| crystal | space group | theory | energy above hull [meV/atom] | cohesive energy [eV/atom] | states at Fermi level [per eV per atom] | unenhanced Sommerfeld coefficient [mJ/(mol K²)] | density [g/cm³] | formation energy with spin-orbit coupling [eV/atom] |
|---|---|---|---|---|---|---|---|---|
| Al16Ir7Zr6 | Fm-3m, #225 | r²SCAN | 0.0 | 5.82 | 0.32 | 22.0 | 8.32 | -0.941 |
| Hf4AlC2Te | P-6m2 | r²SCAN | 65 | 6.63 | 0.16 | 3.04 | 10.86 | -0.814 |